## β-chromic arsenate
r2SCAN+U results
As NQCC (absolute value): 41.4 MHz
highest NQR transition frequency for As: 21.4 MHz

## NiAu2(CN)8·8H2O (space group P-1)
HSE06 results
theoretical band gap Eg: 4.9 eV